Calculated properties

crystal; symmetry; functional; bulk modulus B0 [GPa]; measured
Ga2MnSe2S2; C2, #5; r2SCAN meta-GGA; 42; -
RhNiZrMg; F-43m, #216; r2SCAN meta-GGA; 144; -
Ti2MnMgO6; R3, #146; r2SCAN+U; 177; -
RuTiAs; P-62m, #189; r2SCAN+rVV10; 213; -
Au2Ta3; I4/mmm, #139; r2SCAN meta-GGA; 211; -
C15 Co2Ta; -; EAM (force field); 191; -
SnAgCa; P-6m2, #187; r2SCAN meta-GGA; 52; -
Sc3OsC4; Immm; r2SCAN meta-GGA; 203; -
GaIn2Te3; P-3m1, #164; PET-MAD-S 1.6 (machine-learned potential); 39; -
MnSi2 (manganese disilicide); P6_422, #181; DFT (PBEsol); 207; -
Al6Mn2YLa; Fm-3m, #225; r2SCAN meta-GGA; 93; -
LaCoIrO6; P312; r2SCAN+U; 146; -
AlGaCu4La2; P-3m1, #164; r2SCAN meta-GGA; 79; -
Mo3TaZr2; R-3m, #166; r2SCAN meta-GGA; 187; -
tetragonal AuCsCl3 perovskite; I4/mmm, #139; r2SCAN+rVV10; 20; -
Sn4RhNiSr2; Amm2, #38; r2SCAN meta-GGA; 60; -
Mg2CaAs2; P-3m1, #164; DFT (PBEsol); 53; -
NiPt6Os; P4/mmm, #123; DFT (PBEsol); 294; -
Sc4Te5Se; C2/m, #12; r2SCAN+rVV10; 42; -
Ca4Fe9O17; P1; r2SCAN+U; 145; -
Sb2Se5 (antimony pentaselenide); C2/m, #12; SevenNet-l3i5+D3(BJ) (machine-learned potential); 15; -
Ga2Mn3O8; C2/m, #12; r2SCAN+U; 134; -
BeHgSe2; I-42d, #122; r2SCAN meta-GGA; 63; -
Zn2RuMg8; C2/m, #12; r2SCAN meta-GGA; 48; -
PdYbH3; Pm-3m, #221; r2SCAN meta-GGA; 107; -
wurtzite zinc selenide; P6_3mc, #186; r2SCAN meta-GGA; 65; ZnSe (F-43m): bulk modulus 62.5 GPa
Ta3GeN; Cmcm, #63; r2SCAN meta-GGA; 249; -
Ga3Sr4; P-3, #147; r2SCAN meta-GGA; 25; -
AuIn4Sb5; I-4, #82; PET-MAD-S 1.6 (machine-learned potential); 48; -
PtY2Si6; Cmce, #64; r2SCAN meta-GGA; 120; -
W2IrCo; P4/mmm; HSE06 hybrid DFT; 341; -
Tl2Zn3Te4; C2/c; r2SCAN meta-GGA; 33; -